{"compound": "Tb3ONSe2", "space_group": "C2/m", "method": "r2SCAN meta-GGA", "cV(298 K) [J/(g K)]": 0.232}